DFT results

At the r²SCAN level, ZnNbTi2 (I4/mmm, #139) shows a unit-cell volume (Z = 2) of 130.9 Å³.
At the vdW-DF3-opt2 level, Y2Mo4O15 (P21/c) shows a volume of the conventional unit cell (Z = 2) of 663.6 Å³.
According to r²SCAN, Sc3RhS6 (R-3) has a conventional cell volume (hexagonal axes) of 593.7 Å³, a number of formula units Z of 3 and a volume per atom of 19.79 Å³.
According to r2SCAN+rVV10, Bi2Ge2S5 (R-3m, #166) has a cell volume V (hexagonal axes) of 680.1 Å³ and a number of atoms in the cell of 27.
According to PET-OMat-S+D3(BJ) (machine-learned potential), Ga6In2Se5S3 (P3m1, #156) has a volume of the conventional unit cell of 392.4 Å³ and a number of formula units Z of 1.
At the r²SCAN level, Au3Mg5 (I4/mcm, #140) shows a conventional cell volume of 599.0 Å³ and a number of formula units Z of 4.
At the MACE-MPA-0 (machine-learned potential) level, SnPd2Ba (R-3m, #166) shows a unit cell volume (hexagonal axes) of 321.8 Å³ and a number of atoms in the cell of 12.
According to r²SCAN, CaBaLiKH6 (F-43m, #216) has a unit cell volume of 600.4 Å³ and a number of atoms in the cell of 40.
At the GGA-PBEsol level, Zn6Cd3Mg3Se4S8 (Cm, #8) shows a cell volume V (Z = 2) of 1078 Å³.
At the r2SCANh level, FeBaF4 (Cmc2_1, #36) shows a conventional cell volume of 361.9 Å³ and a number of atoms in the cell of 24.
At the HSE level, rock-salt hafnium(IV) carbide (Fm-3m, #225) shows a unit-cell volume of 99.99 Å³ and a number of atoms in the cell of 8.
According to GGA-PBEsol, RuLu (Pm-3m, #221) has a cell volume V (2 atoms) of 35.48 Å³ and a volume per atom of 17.74 Å³.
According to optB86b-vdW, MgZrPdAg (F-43m) has a unit cell volume of 287.9 Å³, a number of formula units Z of 4 and a volume per atom of 18.00 Å³.
At the r²SCAN level, Bi4AlScBa3 (Cm, #8) shows a unit-cell volume of 689.4 Å³, a number of formula units Z of 2 and a volume per atom of 38.30 Å³.
At the AM05+U level, CdZn3S2Te2 (Pm) shows a cell volume V of 196.1 Å³, a number of formula units Z of 1 and a volume per atom of 24.52 Å³.
At the r²SCAN level, h-Al2Ti shows a cell volume V of 188.5 Å³ and a number of atoms in the cell of 12.
According to GGA-PBEsol, SrSnO3 (strontium tin oxide) (R-3c, #167) has a unit cell volume (hexagonal axes, Z = 6) of 397.2 Å³.
According to GGA-PBE, ZnKSb (P6_3/mmc, #194) has a unit-cell volume (Z = 2) of 194.4 Å³ and a volume per atom of 32.40 Å³.
According to SevenNet-l3i5 (machine-learned potential), LaAlO3 (lanthanum aluminum oxide) (P3m1, #156) has a cell volume V of 68.91 Å³, a number of atoms in the cell of 5 and a volume per atom of 13.78 Å³.
At the r²SCAN level, Mg6SiGe3 (Cm, #8) shows a volume of the unit cell (40 atoms) of 779.7 Å³ and a volume per atom of 19.49 Å³.
According to OFR2, B33 PtHf (Cmcm, #63) has a volume of the conventional unit cell of 146.7 Å³ and a number of formula units Z of 4.
At the r2SCAN+U level, TiNi7Y7LiF40 (P1, #1) shows a cell volume of 781.2 Å³ and a number of atoms in the cell of 56.
According to r²SCAN, NaTi2N3 (Cmc21) has a cell volume of 322.8 Å³ and a number of formula units Z of 4.
At the HSE level, MoNaF4 (C2/c, #15) shows a cell volume V (Z = 4) of 344.4 Å³ and a volume per atom of 14.35 Å³.